Computed values

## In₇Pb₅ [Pmm2, no. 25]
hybrid DFT (HSE06) results
calculated band gap: 0.0 eV

## Lu₅GaS₉ [P1̄, no. 2], lutetium vacancy defect, Wyckoff position 2i (0.25, 0.49, 0.01), at the chemical potential limit that most favours the defect
r2SCAN with HSE06 band edges results
remark: further charges may be stable
formation energy with Fermi level at valence band top (charge +1): 2.36 eV
formation energy with Fermi level at valence band top (charge 0): 3.74 eV
formation energy with Fermi level at valence band top (charge -1): 4.41 eV
formation energy with Fermi level at valence band top (charge -2): 5.19 eV
formation energy with Fermi level at valence band top (charge -3): 6.35 eV

## K2Hg [P63/mmc], (10-13) surface
r2SCAN+rVV10 results
surface energy: 0.1 J/m²

## Be₂Sn₂As₃P [C2, no. 5], T/K = 600
DFT (r2SCAN) results
frequency below which heat is carried in 100 nm grains (50%): 62 cm-1
frequency below which heat is carried in 100 nm grains (90%): 129 cm-1

## Mg6AuBi2 [P-62m]
DFT (r2SCAN) results
calculated band gap with spin-orbit coupling: 0.00 eV

## CuSbAs2 [I-42d]
r2SCAN+rVV10 results
shear modulus: 31.3 GPa
Young's modulus: 81.7 GPa
Poisson ratio: 0.31
density: 5.83 g/cm³
hydrostatic bulk modulus: 69.8 GPa
universal anisotropy index: 0.61

## BaIn2As2 [P2/m]
r2SCAN+rVV10 results
elastic constant (C44): 20.0 GPa
elastic constant (C55): 25.1 GPa
elastic constant (C66): 46.5 GPa
elastic constant (C15): 2.0 GPa
elastic constant (C25): 4.0 GPa
elastic constant (C35): 4.0 GPa

## LaSc₃S₆ [Imm2, no. 44]
DFT (r2SCAN) results
calculated band gap: 1.4 eV

## Mg₁₄CuAl [P6̄m2, no. 187]
DFT (r2SCAN) results
plasma frequency: 5.29 eV
rms Fermi velocity: 8.12 ×10⁵ m/s
resistivity times mean free path: 15.3 ×10⁻¹⁶ Ω m²
lowest plasma frequency: 5.21 eV
highest plasma frequency: 5.46 eV
resistivity times mean free path along best axis: 14.9 ×10⁻¹⁶ Ω m²

## Pt₈Cu [I4/mmm, no. 139], nickel-for-platinum substitution (next to 2 Cu and 10 Pt), dopant: Ni, 12.5%
hybrid DFT (HSE06) results
remark: doubtful
net spin moment of the cell: 2.258 μB

## Ba2AlSbS5 [Pnma]
r2SCAN+rVV10 results
mean electron effective mass: 0.82 electron masses

## C6H13N15O5 [P-1]
r2SCAN+rVV10 shifted to the HSE06 gap results
refractive index at long wavelengths: 1.77
electronic permittivity: 3.13
refractive index at 589 nm: 1.82
birefringence at long wavelengths: 0.411
birefringence at 589 nm: 0.477
Abbe number: 20

## clinopyroxene CaFeGe₂O₆
r2SCAN+U results
bulk over shear modulus: 2.60
longitudinal sound speed: 5.98 km/s
transverse sound speed: 3.02 km/s
mean sound speed: 3.38 km/s
Debye temperature: 438 K
minimum lattice thermal conductivity: 1.3 W/(m K)

## TiN(100) (Fm3̄m) on a RbBr(100) (Fm3̄m) substrate
r2SCAN+rVV10 results
shortest distance across: 3.28 Å
interface dipole: 0.660 eV

## HfPdPtIn [F4̄3m, no. 216]
DFT (r2SCAN) results
calculated band gap with spin-orbit coupling: 0.00 eV

## LaGa3Al [I4mm], (100) surface, 9.0 Å film
DFT (PBEsol) results
density of states within about 0.2 eV of the Fermi level: 0.336 states/eV per atom

## Sr6Nb2O11 [P1]
DFT (r2SCAN) results
static dielectric constant: 16

## Sr₅Ga₅Si [P6̄m2, no. 187]
DFT (r2SCAN) results
mean interband ε2 from 800 to 2500 nm: 22

## C₈H₂₀NiO₄P₂S₄ [P2₁/c, no. 14]
r2SCAN+rVV10 results
mean electron effective mass: 34.00 electron masses

## ErZrIr₆ (1 1 1) surface [P4/mmm, no. 123]
DFT (r2SCAN) results
work function: 4.2 eV

## TbTl [Pm-3m]
DFT (r2SCAN) results
plasma frequency: 4.28 eV
rms Fermi velocity: 5.20 ×10⁵ m/s
resistivity times mean free path: 19.6 ×10⁻¹⁶ Ω m²

## Y₂ScAgC [P4/mmm, no. 123]
DFT (r2SCAN) results
interband ε2 (3 eV): 11
interband ε2 (5 eV): 6.0

## B1 CdTe
DFT (r2SCAN) results
lattice constant a: 6.085 Å
density: 7.075 g/cm³
mean distance to the nearest neighbour: 3.043 Å
mean distance from Cd to its 6 nearest neighbours: 3.043 Å
lab value: CdTe (F-43m): density 5.84 g/cm³

## CsAs3O8 [C2/c], at 600 K
DFT (r2SCAN) results
lattice thermal conductivity (a): 1.4 W/(m K)
lattice thermal conductivity (b): 1.3 W/(m K)
lattice thermal conductivity (c): 1.9 W/(m K)